{"compound": "K₂CeTbTe₄", "space_group": "P2/m, #10", "method": "r2SCAN+rVV10", "net magnetisation (Tb-4f moments not included) [μB per formula unit]": 0.00}
{"compound": "Rb₃CeTb₂S₆", "space_group": "C2/m, #12", "method": "r2SCAN+rVV10", "net magnetisation (Tb-4f moments not included) [μB per formula unit]": 1, "magnetization excluding the Tb 4f moments [T]": 0.035}